First-principles data

According to HSE06, ZnGa₂GeN₄ (space group I4̄2m) has a magnetic moment per atom of 0.00 μB/atom.
According to r²SCAN+rVV10, FrNpTe₂ (space group P6₃/mmc) has a magnetic moment per atom of 1.00 μB/atom.
According to r2SCAN, Rb₂LiAsO₄ (space group Cmc2₁) has a magnetic moment per atom of 0.00 μB/atom.
According to r2SCAN, Rh₂Pt₃ (space group I4/mmm) has a magnetic moment per atom of 0.00 μB/atom.
At the r2SCAN level, CaNdIn2As3 (space group P3m1) (remark: 4f moments left out) shows a magnetic moment per atom of 0.00 μB/atom.
At the r2SCAN level, Hf₃CoRh₂Bi₃ (space group Imm2) shows a magnetic moment per atom of 0.00 μB/atom.
According to r2SCAN, Ti₁₂AlSi₃C₈ (space group P6₃/mmc) has a magnetic moment per atom of 0.00 μB/atom.
At the PBEsol level, Nb₂Co₇ (space group C2/m) ((100) plane strained biaxially by -1.6%) shows a magnetic moment per atom of 0.55 μB/atom.
According to r²SCAN+rVV10, Np₂OF₈ (space group Immm) has a magnetic moment per atom of 0.00 μB/atom.
At the PBEsol level, TiTaB₂N (space group P3m1) shows a magnetic moment per atom of 0.00 μB/atom.
At the r2SCAN level, LiCaPaF₈ (space group Pmmm) shows a magnetic moment per atom of 0.00 μB/atom.
At the r2SCAN level, BaNpF6 (space group Fm-3m) shows a magnetic moment per atom of 0.38 μB/atom.
At the r2SCAN level, Pd14AuIn (space group Amm2) shows a magnetic moment per atom of 0.22 μB/atom.
At the r²SCAN+U level, Ni₂Mn₃Sb(PO₄)₆ (space group P1) shows a magnetic moment per atom of 0.11 μB/atom.
At the LDA level, a (101) slab of CrRu₅Si₄ (space group P4/mmm) (8.5 Å thick) (remark: not the ground state) shows a magnetic moment per atom of 0.19 μB/atom.
At the r2SCAN level, BaRe4O12 (space group Im-3m) shows a magnetic moment per atom of 0.00 μB/atom.
According to r²SCAN+rVV10, Rb₂U₂ZrS₆ (space group C2/m) has a magnetic moment per atom of 0.55 μB/atom.
At the r2SCAN level, Cs₂RbIn₆ (space group P4/mmm) shows a magnetic moment per atom of 0.00 μB/atom.
According to r2SCAN, CaSiP₂ (space group I4̄2d) has a magnetic moment per atom of 0.00 μB/atom.
According to r2SCAN, Ba₃Sr₃Ag₂Zn (space group Amm2) has a magnetic moment per atom of 0.00 μB/atom.
According to r2SCAN, cubic Laves phase cerium dialuminide has a magnetic moment per atom of 0.36 μB/atom.
At the r²SCAN+rVV10 level, PtV2Te6 (space group C2/m) shows a magnetic moment per atom of 0.00 μB/atom.
According to r2SCAN, Cs₂CaZrTe₄ (space group P2/m) has a magnetic moment per atom of 0.00 μB/atom.
According to r2SCAN, CaGdNi2Al4 (space group Amm2) has a magnetic moment per atom of 0.95 μB/atom.
At the r²SCAN+rVV10 level, Pt₇Au₃Se₂₀ (space group P2/m) shows a magnetic moment per atom of 0.00 μB/atom.
At the r2SCAN level, NbMoS3 (space group P6322) shows a magnetic moment per atom of 0.00 μB/atom.
According to r2SCAN, VPd₅Au₂ (space group Pbam) has a magnetic moment per atom of 0.25 μB/atom.
At the r2SCAN level, LaAsO₄ (lanthanum arsenate) (space group I4₁/amd) shows a magnetic moment per atom of 0.00 μB/atom.
According to r2SCAN, Tb₂PtAl₄Ge₂ (space group I4/mmm) (remark: 4f moments left out) has a magnetic moment per atom of 0.00 μB/atom.
According to r2SCAN, Cu2Ge3O8 (space group C2/m) has a magnetic moment per atom of 0.00 μB/atom.
According to r2SCAN, KSc(C2O4)2·4H2O (space group I41/a) has a magnetic moment per atom of 0.00 μB/atom.
At the r2SCAN level, VPd8Pt2 (space group C2/m) shows a magnetic moment per atom of 0.02 μB/atom.